{"formula": "AgLuTe2", "sg": "R-3m", "xc": "hybrid DFT (HSE06)", "magnetic moment [μB per formula unit]": 0.00}
{"formula": "K3GdF6", "sg": "P21/c", "xc": "r2SCAN+rVV10", "magnetic moment [μB per formula unit]": 7.0}
{"formula": "LiSi2BO6", "sg": "#122", "xc": "DFT (PBE)", "magnetic moment [μB per formula unit]": 0.00}
{"formula": "Be4In3Al5S16", "sg": "#81", "xc": "DFT (r2SCAN)", "magnetic moment [μB per formula unit]": 0.00}